Simulation summary

Crystal, Symmetry, Functional, Result, measured
tetragonal In₂CuAsSe₂, I4̄m2, r2SCAN+rVV10, bulk modulus 63 GPa, -
Gd3GaO6, Cmc21, r2SCAN and HSE06, electronic dielectric constant 3.81; ionic dielectric constant ε_ion 10.7; refr. index 1.95; linear birefringence 0.032; sub-bandgap reflectance 0.104; clamped-ion polarisability 16.0 Å³ per formula unit, -
CdI2-type SiS₂, -, HSE06+D3, lattice parameter along the a axis 3.257 Å; lattice parameter c 5.974 Å; density ρ 2.790 g/cc; mean nearest-neighbour distance 2.288 Å; mean separation ⟨d⟩ between silicon and its 6 closest neighbors 2.288 Å, SiS2 (Ibam): density 2020 kg/m³ (298 K)
tetragonal BeO, P4₂/mnm, r2SCAN+D3(BJ), lowest optical phonon frequency at Γ (imaginary shown as negative) 185.5 1/cm; one-third of the trace of the high-frequency dielectric tensor 2.888; directionally averaged long-wavelength refractive index 1.699; signed birefringence (nε − nω) -0.014, "BeO (alpha, P63mc): electronic permittivity 3 (300 K, approximate); BeO (bromellite, P63mc): size of the birefringence 0.015 (at 589 nm); BeO (hexagonal, P63mc): refractive index 1.719 (293 K)"